Simulation summary

Within PET-MAD-S 1.6 (machine-learned potential), BeZnPb$_2$Sb$_2$As$_2$ (P1) is found to have a cell volume V (8 atoms) of 222.6 Å³. Fe$_3$NiP$_2$ (Pmc2$_1$) was studied in r2SCAN, where its cell volume V (12 atoms) equals 130.8 Å³ and its volume per atom equals 10.90 Å³. Sn2STe (R-3m) was studied in r2SCAN+rVV10, where its cell volume V (hexagonal axes, 12 atoms) equals 332.9 Å³. Within MACE-MPA-0 (machine-learned potential), ordered Hf$_{2.5}$Zr$_{0.5}$O (C2) is found to have a cell volume V (16 atoms) of 277.6 Å³. Within PBEsol, BaSrZr$_2$O$_6$ (P4/mmm) is found to have a cell volume V of 143.7 Å³ and a number of atoms in the cell of 10. Within PBEsol, AgCrTiS$_4$ (Imma) is found to have a cell volume V (28 atoms) of 514.9 Å³. Within PBEsol, SnC$_3$Si$_{12}$ (P3m1) is found to have a cell volume V (Z = 1) of 267.5 Å³ and a volume per atom of 16.72 Å³. MgTe (P6$_3$/mmc) was studied in r2SCAN+rVV10, where its cell volume V (8 atoms) equals 208.0 Å³. Within PBEsol, InScO$_3$ (P6$_3$/mmc) is found to have a cell volume V (Z = 2) of 126.9 Å³. Within PBEsol, PbSn$_4$Se$_5$ (C2/m) is found to have a cell volume V of 534.2 Å³ and a number of formula units Z of 2. SrZn$_2$Sb$_2$ (P$\bar{3}$m1) was studied in PBE, where its cell volume V (5 atoms) equals 139.7 Å³. La$_6$NbO$_{12}$ (R$\bar{3}$) was studied in PBEsol, where its cell volume V (hexagonal axes, 57 atoms) equals 893.5 Å³.